Cs$_6$FeGe$_2$O$_8$ (P$\bar{1}$, #2)
functional: PBE+U
unit cell volume: 411.2 Å³
number of formula units Z: 1

TiGe$_3$O$_8$ (P3m1, #156)
functional: PBEsol
unit cell volume (Z = 1): 260.6 Å³

CoRhPd (I4mm)
functional: r²SCAN
unit cell volume (6 atoms): 80.76 Å³
volume per atom: 13.46 Å³

SrSc$_2$B$_2$O$_7$ (R32, #155)
functional: r²SCAN
unit cell volume (hexagonal axes, Z = 3): 598.3 Å³

Cs$_2$SbOF$_5$ (I4mm, #107)
functional: r²SCAN
remark: doubtful: two programs disagree under PBEsol
unit cell volume: 392.7 Å³
number of formula units Z: 2

Ga$_3$V$_3$N$_8$ (P$\bar{6}$, #174)
functional: PBEsol
unit cell volume: 179.8 Å³
number of atoms in the cell: 14

Nb$_2$MnIn (P4/mmm, #123)
functional: r²SCAN
unit cell volume: 67.97 Å³
number of atoms in the cell: 4

LiGaS$_2$ (I$\bar{4}$2d, #122)
functional: r2SCAN+rVV10
unit cell volume: 315.4 Å³
number of atoms in the cell: 16

ZnGa(CN$_2$)N (P6$_3$mc, #186)
functional: r2SCAN+rVV10
unit cell volume: 119.6 Å³
number of atoms in the cell: 12

ZnTe (P$\bar{3}$m1, #164)
functional: r2SCAN+D3(BJ)
unit cell volume: 112.5 Å³
number of formula units Z: 2

Sr3Sc2HfO9 (P-3m1)
functional: PBEsol
unit cell volume (15 atoms): 205.2 Å³

In$_2$GaN$_3$ (P3m1, #156)
functional: r²SCAN
unit cell volume (Z = 1): 85.08 Å³

orthorhombic perovskite CsPbBr$_3$
functional: PBE
unit cell volume: 808.6 Å³
number of formula units Z: 4

Er$_2$Rh$_3$SiH$_2$ (Cm, #8)
functional: r²SCAN
unit cell volume (16 atoms): 217.1 Å³
volume per atom: 13.57 Å³

CuCo$_2$Se$_2$ (I4/mmm, #139)
functional: r²SCAN
unit cell volume: 211.7 Å³
number of atoms in the cell: 10
volume per atom: 21.17 Å³

TaNb$_2$CO$_2$ (Cm, #8)
functional: r²SCAN
unit cell volume: 137.1 Å³
number of atoms in the cell: 12

HfFeIr2Co2Al2 (P-4m2)
functional: MACE-MPA-0 (machine-learned potential)
unit cell volume: 110.9 Å³
number of atoms in the cell: 8
volume per atom: 13.87 Å³

Pt7Al (Fm-3m)
functional: r²SCAN
unit cell volume (32 atoms): 481.9 Å³
volume per atom: 15.06 Å³

ScMoSi62 (R3m)
functional: r²SCAN
unit cell volume (hexagonal axes): 3848 Å³
number of atoms in the cell: 192

Tl6SeI4 (P4/mnc)
functional: PBE
unit cell volume (Z = 2): 913.2 Å³

HfRu2Te6 (Pc)
functional: r2SCAN+rVV10
unit cell volume: 1821 Å³
number of formula units Z: 8

MgCdZn$_4$O$_6$ (Pmm2, #25)
functional: PBEsol
unit cell volume: 149.0 Å³
number of formula units Z: 1
volume per atom: 12.42 Å³

BePb$_3$S$_4$ (P$\bar{4}$3m, #215)
functional: PBEsol
unit cell volume: 224.6 Å³
number of atoms in the cell: 8
volume per atom: 28.07 Å³

Sc2BiAlO6 (R3)
functional: LDA
unit cell volume (hexagonal axes): 346.4 Å³
number of atoms in the cell: 30

CuAgI$_2$ (P$\bar{4}$m2, #115)
functional: MS2
unit cell volume (Z = 1): 122.0 Å³

cubic CsPbCl3 (Pm-3m)
functional: r²SCAN
unit cell volume: 182.0 Å³
number of atoms in the cell: 5
volume per atom: 36.40 Å³

NaScS$_2$ (R$\bar{3}$m, #166)
functional: PBE
unit cell volume (hexagonal axes): 244.9 Å³
number of atoms in the cell: 12

PbZnSe$_2$ (C2/m, #12)
functional: PET-MAD-S 1.6 (machine-learned potential)
unit cell volume (16 atoms): 390.6 Å³
volume per atom: 24.41 Å³

Cs$_2$Hg$_3$I$_8$ (Cm, #8)
functional: r2SCAN0
unit cell volume: 1248 Å³
number of atoms in the cell: 26

BaLaNSe (Pca2$_1$, #29)
functional: r²SCAN
unit cell volume: 486.6 Å³
number of atoms in the cell: 16

GaSb
functional: PBE
unit cell volume (Z = 4): 239.9 Å³

RbTlCdCl$_6$ (P312, #149)
functional: r2SCAN+rVV10
unit cell volume (Z = 1): 280.6 Å³